DFT results

| formula | symmetry | theory | net spin moment [μB per atom] |
|---|---|---|---|
| Sr2CoH6I | R-3m | r²SCAN+rVV10 | 0.00 |
| CsHgOF | C2/m | HSE06 | 0.00 |
| LuCuSn | P63mc | PBEsol | 0.00 |
| Y3Pd2Pt4In3 | I4/mmm | r2SCAN | 0.00 |